First-principles data

Calculations on Li2Mg (space group Fd-3m) with DFT-LDA yield a volume of the unit cell (Z = 8) of 446.8 Å³.
With RPBE, we obtain for TiMo<sub>7</sub> (space group C2/m) a volume of the unit cell (Z = 2) of 256.8 Å³.
With PET-OMat-S (machine-learned potential), we obtain for NiCu2 (space group P-3m1) a volume of the unit cell (Z = 1) of 34.05 Å³.
Calculations on SnNbO<sub>3</sub> (space group C2/c) with r2SCAN+rVV10 yield a volume of the unit cell of 578.8 Å³ and a number of formula units Z of 8.